* orthorhombic Ru6Al5As (#71): DFT (r2SCAN) unit cell volume 318.5 Å³, number of formula units Z 2
* monoclinic NbMoPt4Si6 (#6): DFT-PBEsol volume of the conventional unit cell 177.5 Å³, number of atoms in the cell 12, volume per atom 14.79 Å³
* BaSrZr2O6 (Imm2): DFT (r2SCAN) unit cell volume 288.6 Å³, number of formula units Z 2
* Ba2IrAu (R3m): DFT (r2SCAN) cell volume V (hexagonal axes, 12 atoms) 465.3 Å³